Calculated properties

Compound  Symmetry  Theory  Remark  Result
Bi3SbO7  P-1  r²SCAN with HSE06 band edges  -  p type limit above valence band 0.93 eV
Ba2ZnMoO6  Fm-3m  r²SCAN with HSE06 band edges  only lower bounds  p type limit above valence band 1.99 eV; n type limit below conduction band -0.10 eV
LaSe2  P21/c  r²SCAN+rVV10 with HSE06 band edges  -  p type limit above valence band -0.79 eV
Zn3SeS2  Cc  r²SCAN with HSE06 band edges  -  p type limit above valence band -0.32 eV; n type limit below conduction band 0.03 eV